{"compound": "Ta₃TiVC₅", "space_group": "R3m, no. 160", "method": "DFT (r2SCAN)", "a-axis lattice constant [Å]": 3.109, "c [Å]": 37.69}